First-principles data

When monoclinic Mg₂TeS₅ (C2/c) is calculated with DFT-PBEsol, the density of states within about 0.4 eV of the Fermi level is 0.162 states/eV per atom.